Simulation summary

[PBEsol] orthorhombic Cu5Au3 (space group Cmmm), pressurized to 12 GPa: density of states within about 0.2 eV of the Fermi level = 0.272 states/eV per atom